Computed values

We ran DFT (r2SCAN) on Al3O7P (R3m) and found that its effective hole mass parallel to the ab plane is 3.5 m0 and its hole eff. mass (c direction) is 2.3 m0.
We ran r2SCAN+rVV10 on Cd4TeSe2S (I-42m) (at 300 K) and found that its lattice thermal conductivity along the a axis is 4.1 W/(m K), its κL,b is 4.1 W/(m K) and its lattice thermal conductivity along the c axis is 4.0 W/(m K).
We ran DFT (r2SCAN) on Zn4Ag4Sr3 (Immm) and found that its real permittivity ε′ at 633 nm is -14 and its ε″(633 nm) is 9.0.
We ran DFT (r2SCAN) on Sn8AgLa2 (P4/mmm) and found that its D(EF) is 0.48 per eV per atom.
When RuMg2Na2H8 (Pbam) is calculated with DFT (r2SCAN), the elastic modulus c11 is 73.3 GPa, the elastic modulus c12 is 22.6 GPa, the elastic modulus c13 is 15.0 GPa, the elastic modulus c22 is 80.9 GPa, the elastic modulus c23 is 26.8 GPa and the elastic modulus c33 is 122 GPa.
When glassy In0.52Si0.27W0.16Ga0.05O1.875 is calculated with r2SCAN+rVV10 (remark: a learned potential made the glass), the volumetric mass density is 5.542 g/cc, the Young modulus is 80.122 GPa, the mean number of nearest neighbours around a cation is 5.043, the mean bond length ⟨d⟩ is 1.976 angstrom and the per-atom formation energy is -2.211 eV atom⁻¹.
We ran DFT (r2SCAN) on platinous sulfide (PtS) (P4_2/mmc) (+0.75% shear strain between [110] and [001]) and found that its softest optical mode frequency at q = 0 (negative if unstable) is 108.0 cm-1.
When a nearest-neighbor Zn_Sn–N_O pair in cassiterite (tin(IV) oxide) is calculated with hybrid DFT (HSE06) (remark: N_O–Zn_Sn(+5) may not be converged; N_O(+5) can rearrange into a lower defect; N_O(+5) may not be converged; the host may rearrange around N_O(+5); the host may rearrange around Zn_Sn(+2)), the binding energy (isolated defects minus complex) for Fermi level at the valence band maximum is 4.60 eV.
When glassy As11Ge49Se31Te9 is calculated with r2SCAN+rVV10 (remark: a learned potential made the glass), the volumetric mass density is 4.965 g/cc, the Young modulus is 35.835 GPa, the average atomic coordination is 3.110, the mean bond length ⟨d⟩ is 2.504 angstrom and the per-atom formation energy is -0.026 eV atom⁻¹.
We ran r2SCAN+D3(BJ) on Ti2SiSbTe2 (P-4m2) (on the lattice of Ti2SiAsTe2) and found that its mean distance to the closest neighbouring atom is 2.703 angstrom and its ⟨dNN⟩ (Sb site, 8-fold coordination) is 2.635 angstrom.
When ZrHf2SiO8 (P-42m) is calculated with DFT (PBEsol), the atomic volume is 10 A^3/atom.
We ran HSE06 + SOC on TiHfMg2N4 (P2/m) and found that its σ/τ at zero doping and T = 900 K is 0.00060 ×10¹⁸ per Ω m s.